Calculated properties

Formula & Symmetry & Functional & Largest site-resolved magnetic moment [Bohr magnetons] & μ0M [T] & Energetic preference for ferromagnetism over the lowest-lying alternative ordering [meV per magnetic atom] \\
\hline
ZnMn2WN4 & #111 & HSE & 3.92 & 0.00 & -204 \\